DFT results

At the r2SCAN level, La2 Mg1 O8 Ru1 Sr2 (P4/mmm, No. 123) shows a minimum magnesium–oxygen bond distance d<sub>min</sub> of 1.94 Å, a minimum ruthenium–oxygen bond distance d<sub>min</sub> of 1.94 Å, a minimum strontium–oxygen bond distance d<sub>min</sub> of 2.34 Å and a minimum lanthanum–oxygen bond distance d<sub>min</sub> of 2.51 Å.
At the r2SCAN level, Ge1 Rh4 Sb3 (Pm, No. 6) shows a minimum rhodium–germanium bond distance d<sub>min</sub> of 2.45 Å and a minimum rhodium–antimony bond distance d<sub>min</sub> of 2.56 Å.
At the r2SCAN level, Cu1 In1 S2 (R3m, No. 160) shows a minimum copper–sulfur bond distance d<sub>min</sub> of 2.28 Å and a minimum indium–sulfur bond distance d<sub>min</sub> of 2.55 Å.
According to r2SCAN, Co2 Ga3 V1 (P4/mmm, No. 123) has a minimum cobalt–gallium bond distance d<sub>min</sub> of 2.46 Å and a NN V–V separation of 2.73 Å.
According to r2SCAN, Cs3 H1 O8 Se2 (C2/c, No. 15) has a minimum hydrogen–oxygen bond distance d<sub>min</sub> of 1.21 Å, a minimum selenium–oxygen bond distance d<sub>min</sub> of 1.63 Å and a minimum cesium–oxygen bond distance d<sub>min</sub> of 3.04 Å.
According to r²SCAN+rVV10, At5 Ba2 Cs1 (Immm, No. 71) has a minimum barium–astatine bond distance d<sub>min</sub> of 3.43 Å and a minimum cesium–astatine bond distance d<sub>min</sub> of 4.23 Å.
According to r2SCAN, In1 Pd3 Pt3 (P6<sub>3</sub>/m, No. 176) has a minimum palladium–platinum bond distance d<sub>min</sub> of 2.73 Å and a minimum platinum–indium bond distance d<sub>min</sub> of 2.76 Å.
At the r²SCAN+U level, Cr1 O3 Sc1 (Pnma, No. 62) shows a minimum chromium–oxygen bond distance d<sub>min</sub> of 1.96 Å and a minimum scandium–oxygen bond distance d<sub>min</sub> of 2.07 Å.